Computed values

IrRhLaGe2 (space group P4/nmm), (1 0 0) surface, IrRhLaGe2 termination above IrRhLaGe2
functional: r²SCAN
shift of the outer Rh atoms toward the vacuum, relative to the slab midplane: -0.39 Å
shift of the outer Ir atoms toward the vacuum, relative to the slab midplane: 0.09 Å
shift of the outer La atoms toward the vacuum, relative to the slab midplane: -0.22 Å

Ta2Se3 (space group P2_1/m), (1 0 -1) surface, Se termination above Se and Se
functional: r²SCAN
shift of the outer Se atoms toward the vacuum, relative to the slab midplane: -0.06 Å

calcium arsenate fluoride (Ca5(AsO4)3F) (space group P-1), (1 0 1) surface, a half-occupied layer of O termination above Ca, a half-occupied layer of O and O
functional: r²SCAN
shift of the outer O atoms toward the vacuum, relative to the slab midplane: -0.03 Å

CoSn-type PbRh, (0001) surface, a half-occupied layer of Pb termination above Rh3Pb
functional: r²SCAN
shift of the outer Pb atoms toward the vacuum, relative to the slab midplane: -0.05 Å

Sn3CaBa (space group Cmce), (0 0 1) surface, a half-occupied layer of Ba termination above BaSn
functional: r²SCAN
shift of the outer Ba atoms toward the vacuum, relative to the slab midplane: -0.50 Å

Cr2AgTe4 (space group Fd-3m), (1 1 0) surface, a half-occupied layer of Cr termination above Te
functional: r2SCAN+rVV10
shift of the outer Cr atoms toward the vacuum, relative to the slab midplane: -0.22 Å

MgCa2Sb2 (space group Cmc2_1), (1 0 0) surface, MgCa2Sb2 termination above MgCa2Sb2
functional: r2SCAN+rVV10
shift of the outer Mg atoms toward the vacuum, relative to the slab midplane: 0.05 Å

Zn2IrSc3 (space group Cmmm), (0 1 0) surface, Zn termination above Sc
functional: r²SCAN
shift of the outer Zn atoms toward the vacuum, relative to the slab midplane: -0.11 Å

Ga2SbP (space group I-42d), (1 0 1) surface, a half-occupied layer of Ga termination above Sb
functional: r²SCAN
shift of the outer Ga atoms toward the vacuum, relative to the slab midplane: -0.72 Å

Cr5S8 (space group C2/m), (1 1 -1) surface, S termination above S and Cr
functional: r²SCAN
shift of the outer S atoms toward the vacuum, relative to the slab midplane: 0.03 Å

InAgTeS (space group Cc), (0 1 0) surface, InTeS termination above Ag
functional: r2SCAN+rVV10
shift of the outer Te atoms toward the vacuum, relative to the slab midplane: 0.09 Å
shift of the outer S atoms toward the vacuum, relative to the slab midplane: 0.26 Å
shift of the outer In atoms toward the vacuum, relative to the slab midplane: -0.61 Å

Al2BaSb2O7 (space group R32), (01-12) surface, SbO termination above O
functional: r²SCAN
shift of the outer Sb atoms toward the vacuum, relative to the slab midplane: -0.12 Å
shift of the outer O atoms toward the vacuum, relative to the slab midplane: 0.08 Å

parakeldyshite (ZrNa2Si2O7), (0 0 1) surface, NaO termination above SiO
functional: r²SCAN
shift of the outer O atoms toward the vacuum, relative to the slab midplane: 0.06 Å
shift of the outer Na atoms toward the vacuum, relative to the slab midplane: -0.21 Å

hexagonal Laves phase Be2Re, (10-10) surface, a half-occupied layer of Be termination above 2 Be and Re2Be
functional: r²SCAN
shift of the outer Be atoms toward the vacuum, relative to the slab midplane: -0.12 Å

Mn2NaH2Si3BO11 (space group P-1), (0 1 -1) surface, O termination above H (out of HO), O, H, O (out of HO) and SiO
functional: r2SCAN+U
shift of the outer O atoms toward the vacuum, relative to the slab midplane: -0.03 Å

triclinic Chevrel phase Mo6EuS8, (1 -1 0) surface, a half-occupied layer of S termination above S
functional: r²SCAN
shift of the outer S atoms toward the vacuum, relative to the slab midplane: 0.09 Å

Mn2Na14O9 (space group P-3), (0001) surface, 3 Na termination above 3 O
functional: r2SCAN+U
shift of the outer Na atoms toward the vacuum, relative to the slab midplane: 0.01 Å

Cu5CsSe3 (space group Pmma), (1 0 1) surface, Cu termination above Se
functional: r²SCAN
shift of the outer Cu atoms toward the vacuum, relative to the slab midplane: -0.52 Å

VTi5C3 (space group C2/m), (0 1 0) surface, 3 Ti termination above Ti4V2C6
functional: r²SCAN
shift of the outer Ti atoms toward the vacuum, relative to the slab midplane: -0.13 Å

Pt2MgCa2 (space group Immm), (0 0 1) surface, Ca termination above MgPt2
functional: r²SCAN
shift of the outer Ca atoms toward the vacuum, relative to the slab midplane: -0.16 Å

WNiDyNaO6 (space group P2_1), (1 0 0) surface, O termination above O, O and Dy
functional: r2SCAN+U
shift of the outer O atoms toward the vacuum, relative to the slab midplane: -0.13 Å

strontium peroxide (SrO2) (space group Pnma), (1 0 0) surface, SrO2 termination above SrO2
functional: r²SCAN
shift of the outer Sr atoms toward the vacuum, relative to the slab midplane: -0.32 Å

orthorhombic perovskite lead zirconate (space group Pbam), (0 1 0) surface, 2 O termination above O
functional: r²SCAN
shift of the outer O atoms toward the vacuum, relative to the slab midplane: -0.40 Å

SnZnCa (space group P6_3/mmc), (10-10) surface, Zn (out of ZnSn) termination above Sn (out of ZnSn) and 2 Ca
functional: r²SCAN
shift of the outer Zn atoms toward the vacuum, relative to the slab midplane: -0.29 Å